Computed values

Crystal & Symmetry & Theory & Remark & Hole effective mass (harmonic mean over directions) [m_e] \\
\hline
CsRbLi2Te2 & P4mm & DFT-LDA & - & 0.653 \\
ordered Rb1.5KLi0.5Sb & No. 166 & mBJ & doubtful & 1.895 \\
Pb2Sn3HgSe6 & Cm & rVV10 & - & 0.338 \\
ordered Sc0.6Ga0.4N & No. 119 & optPBE-vdW & - & 1.075 \\